DFT results

BaLaGe₂ (space group Cmcm) was studied in MACE-MPA-0 (machine-learned potential), where its volume of the conventional unit cell (16 atoms) equals 486.0 Å³.
Cs₂MgSn₃Se₈ (space group P2₁2₁2₁) was studied in HSEsol, where its volume of the conventional unit cell (Z = 4) equals 1882 Å³.